crystal & symmetry & functional & remark & result \\
\hline
monoclinic Mg$_{2}$HfO$_{4}$ & C2/m & r2SCAN & - & cell volume V (14 atoms) 178.5 Å³ \\
tetragonal SBr$_{2}$ & I$\bar{4}$2d & r2SCAN+rVV10 & - & cell volume V (24 atoms) 720.2 Å³; volume per atom 30.01 Å³ \\
monoclinic Sn$_{2}$GeS$_{4}$ & Cc & r2SCAN & - & cell volume V (Z = 4) 804.4 Å³ \\
cubic Y$_{4}$BS$_{3}$ & Pm$\bar{3}$m & PBEsol & - & cell volume V (8 atoms) 159.1 Å³ \\
cubic Y$_{3}$InP$_{4}$ & Pm$\bar{3}$m & PBEsol & - & cell volume V 175.2 Å³; number of atoms in the cell 8; volume per atom 21.90 Å³ \\
tetragonal TlTcO$_{4}$Cl$_{2}$ & I$\bar{4}$ & r2SCAN+rVV10 & - & cell volume V 369.0 Å³; number of formula units Z 2 \\
Mg5CdS3Se3 & Pmm2 & HSE06 & - & cell volume V (12 atoms) 233.9 Å³ \\
orthorhombic UNb$_{2}$O$_{7}$ & Cmcm & r2SCAN & - & cell volume V 519.2 Å³; number of formula units Z 4; volume per atom 12.98 Å³ \\
cubic Li$_{3}$BiO$_{4}$ & I$\bar{4}$3m & HSE06 & - & cell volume V 649.9 Å³; number of atoms in the cell 64 \\
hexagonal Cr$_{2}$Cu$_{3}$Sb$_{4}$ & P6$_{3}$/mmc & r2SCAN & - & cell volume V (Z = 2) 332.8 Å³ \\
Ti2W2CN & I-4m2 & r2SCAN & - & cell volume V 149.1 Å³; number of atoms in the cell 12 \\
hexagonal TiVCrSb$_{3}$ & P$\bar{6}$c2 & r2SCAN & - & cell volume V (12 atoms) 259.9 Å³; volume per atom 21.66 Å³ \\
Zr2Sn3S10 & P-3m1 & LDA & - & cell volume V 317.8 Å³; number of atoms in the cell 15 \\
trigonal GeW$_{4}$Se$_{10}$ & P$\bar{3}$m1 & GFN1-xTB (tight binding) & - & cell volume V 282.5 Å³; number of atoms in the cell 15; volume per atom 18.84 Å³ \\
monoclinic CuNb$_{2}$O$_{6}$ & C2/m & PBEsol & not the ground state & cell volume V 214.8 Å³; number of formula units Z 2 \\
Zn4SeTe3 & Cmmm & GAM & - & cell volume V 405.5 Å³; number of formula units Z 2 \\
triclinic SiO$_{2}$ & P1 & PET-MAD-S 1.6 (machine-learned potential) & - & cell volume V (Z = 4) 204.5 Å³ \\
tetragonal Co$_{2}$InSe$_{3}$ & I$\bar{4}$m2 & r2SCAN & - & cell volume V 281.3 Å³; number of atoms in the cell 12; volume per atom 23.44 Å³ \\
tetragonal ordered In$_{0.875}$Al$_{0.125}$As & P$\bar{4}$2m & r2SCAN+rVV10 & - & cell volume V (16 atoms) 437.8 Å³ \\
trigonal LiYbMn$_{2}$P$_{2}$ & P$\bar{3}$m1 & BEEF-vdW & not the ground state; doubtful & cell volume V (Z = 1) 81.11 Å³; volume per atom 13.52 Å³ \\
monoclinic Ag$_{5}$PS$_{4}$ICl & Pm & r2SCAN & - & cell volume V 274.3 Å³; number of formula units Z 1 \\
monoclinic YSn & P2$_{1}$/m & PBEsol & - & cell volume V 106.4 Å³; number of atoms in the cell 4 \\
tetragonal V$_{4}$Mn$_{5}$ & I4/mmm & PBEsol & - & cell volume V (Z = 2) 204.2 Å³; volume per atom 11.34 Å³ \\
NdAu2Si2 & I4/mmm & MACE-MPA-0 (machine-learned potential) & not the ground state & cell volume V 194.5 Å³; number of formula units Z 2 \\